w-BN (space group P63mc) was studied in r²SCAN, where its volume of the unit cell (Z = 2) equals 23.60 Å³.
Within HSE, AgCuGeHgTe$_4$ (space group I$\bar{4}$) is found to have a volume of the conventional unit cell of 488.3 Å³, a number of atoms in the cell of 16 and a volume per atom of 30.52 Å³.
Within PET-OMAD-S (machine-learned potential), AgBr$_4$Cu$_3$ (space group Pm$\bar{3}$m) is found to have a cell volume (Z = 1) of 157.0 Å³ and a volume per atom of 19.63 Å³.
GePdRhZn (space group P4mm) was studied in GGA-PBEsol, where its unit cell volume equals 55.72 Å³ and its number of atoms in the cell equals 4.
Within GGA-PBEsol, CoFe$_3$ (space group Pmmn) (remark: doubtful) is found to have a unit-cell volume (8 atoms) of 79.67 Å³.
AgSScSe$_2$Sr (space group Cmcm) was studied in r²SCAN, where its unit cell volume equals 554.7 Å³ and its number of formula units Z equals 4.
Within mBEEF, PtTa (space group Pmma) is found to have a cell volume V (Z = 2) of 62.43 Å³ and a volume per atom of 15.61 Å³.
Within GGA-PBE, ScGaO3 (space group R3c) is found to have a volume of the conventional unit cell (hexagonal axes) of 331.4 Å³ and a number of atoms in the cell of 30.
Within GGA-PBE, FeGe$_3$Li$_8$Zn (space group R3c) is found to have a cell volume (hexagonal axes) of 1179 Å³ and a number of formula units Z of 6.
3C-germanium carbide was studied in AFQMC, where its volume of the unit cell (Z = 4) equals 95.44 Å³ and its volume per atom equals 11.93 Å³.
Within PET-OMat-S (machine-learned potential), MgMnN$_3$Zn (space group Cc) is found to have a unit cell volume of 282.2 Å³ and a number of atoms in the cell of 24.
Within r²SCAN, LaNi$_2$Pd$_2$Pt (space group Cmmm) is found to have a volume of the conventional unit cell (Z = 2) of 200.9 Å³ and a volume per atom of 16.74 Å³.
Ag$_2$FeInO$_4$ (space group C2/m) was studied in GGA-PBEsol, where its unit-cell volume (Z = 2) equals 213.6 Å³.
Within r²SCAN, AuGaTe$_4$Zn$_2$ (space group I$\bar{4}$2m) is found to have a unit cell volume of 467.8 Å³, a number of formula units Z of 2 and a volume per atom of 29.24 Å³.
BiI (space group Pm-3m) was studied in r2SCAN+D3(BJ), where its unit cell volume equals 64.46 Å³ and its number of atoms in the cell equals 2.
Within vdW-DF-cx, PbCdSnH2 (space group P3m1) is found to have a cell volume of 94.28 Å³ and a number of atoms in the cell of 5.